DFT results

r2SCAN predicts that Hf5ZrP2As2 (Amm2) has a unit-cell volume of 391.1 Å³ and a number of formula units Z of 2. r2SCAN gives the Ca-Ti-Cu compound CaTi2Cu3 (P4/mmm) (remark: doubtful) a unit-cell volume of 99.12 Å³ and a number of atoms in the cell of 6. r²SCAN+rVV10 gives Mg2BeB2C3 (Amm2) a unit-cell volume of 151.0 Å³ and a number of atoms in the cell of 16. AM05 gives the Cu-Ag compound CuAg (Pm-3m) a unit-cell volume (Z = 1) of 28.06 Å³ and a volume per atom of 14.03 Å³. PBE predicts that HfSi5C4Ge2 (Pmm2) has a unit-cell volume (Z = 1) of 174.7 Å³ and a volume per atom of 14.56 Å³. PET-OMat-S (machine-learned potential) gives WMoGe2Si2 (Cm) a unit-cell volume of 347.8 Å³ and a number of formula units Z of 4. PBE0 predicts that ilmenite-type CuVO3 (R-3) has a unit-cell volume (hexagonal axes) of 306.3 Å³, a number of atoms in the cell of 30 and a volume per atom of 10.21 Å³. AM05 gives GeSi2 (Imm2) a unit-cell volume (Z = 4) of 252.2 Å³ and a volume per atom of 21.01 Å³. r²SCAN+D3(BJ) predicts that Ga2Al2NP3 (R3m) has a unit-cell volume (hexagonal axes) of 419.1 Å³ and a number of formula units Z of 3. PBE gives the yttrium scandium aluminum oxide YScAl2O6 (P-3m1) a unit-cell volume (Z = 1) of 113.1 Å³. PBEsol gives the Fe-Co-Ni compound Fe5Co2Ni3 (P4/mmm) a unit-cell volume of 107.7 Å³, a number of atoms in the cell of 10 and a volume per atom of 10.77 Å³. PBE gives HfZrS2O2 (Cmmm) a unit-cell volume of 206.7 Å³, a number of formula units Z of 2 and a volume per atom of 17.22 Å³. PET-OMat-S (machine-learned potential) gives Pu3Al (P4mm) a unit-cell volume of 84.76 Å³, a number of formula units Z of 1 and a volume per atom of 21.19 Å³. LDA+SOC gives CsUO3Br (P21/m) a unit-cell volume of 264.3 Å³ and a number of atoms in the cell of 12. r2SCAN predicts that the tantalum niobium phosphide TaNb2P3 (I41md) has a unit-cell volume (24 atoms) of 381.5 Å³. r2SCAN gives Ge3Si (P-4m2) a unit-cell volume of 88.25 Å³, a number of atoms in the cell of 4 and a volume per atom of 22.06 Å³.